HSE06 gives MgZnS$_{2}$ in Pmc2$_{1}$, No. 26 a longest S bond length in the first coordination shell of 2.452 Å.